We ran r²SCAN+U on Cr2Y2O7 [I4_1/a] and found that its valence band effective density of states N_v at 300 K is 4.1e+20 cm^-3, its E(VB) − E(VB−1) in the spin channel of the valence-band maximum is 0.00 eV and its energy separation between the spin-up and spin-down valence-band maxima is 0.79 eV.

When FeMn3Li4O8 [R-3m] is calculated with r²SCAN+U, the valence band effective density of states N_v at 300 K is 3.1e+19 cm^-3, the E(VB) − E(VB−1) in the spin channel of the valence-band maximum is 0.08 eV and the energy separation between the spin-up and spin-down valence-band maxima is 1.74 eV.

We ran r²SCAN+U+rVV10 on Cs2RbTiCl6 [C2/m] and found that its valence band effective density of states N_v at 300 K is 3.5e+20 cm^-3, its E(VB) − E(VB−1) in the spin channel of the valence-band maximum is 1.77 eV and its energy separation between the spin-up and spin-down valence-band maxima is 1.85 eV.

We ran r²SCAN+U on CoBa2B6O12 [R-3] and found that its valence band effective density of states N_v at 300 K is 4.3e+20 cm^-3, its E(VB) − E(VB−1) in the spin channel of the valence-band maximum is 0.06 eV and its energy separation between the spin-up and spin-down valence-band maxima is 0.36 eV.

We ran r2SCAN on FrK2YbP2O8 [P-3m1] and found that its valence band effective density of states N_v at 300 K is 8.6e+20 cm^-3, its E(VB) − E(VB−1) in the spin channel of the valence-band maximum is 0.00 eV and its energy separation between the spin-up and spin-down valence-band maxima is 0.16 eV.

When NbZnF6 [C2/m] is calculated with r2SCAN, the valence band effective density of states N_v at 300 K is 9.6e+20 cm^-3.

We ran r²SCAN+U on OsMnSb2O6 [P2_1/c] and found that its valence band effective density of states N_v at 300 K is 6.6e+19 cm^-3, its E(VB) − E(VB−1) in the spin channel of the valence-band maximum is 0.00 eV and its energy separation between the spin-up and spin-down valence-band maxima is 0.41 eV.

When Sr2FeAs2O6 [C2/m] is calculated with r²SCAN+U, the valence band effective density of states N_v at 300 K is 9.7e+20 cm^-3, the E(VB) − E(VB−1) in the spin channel of the valence-band maximum is 0.59 eV and the energy separation between the spin-up and spin-down valence-band maxima is 0.38 eV.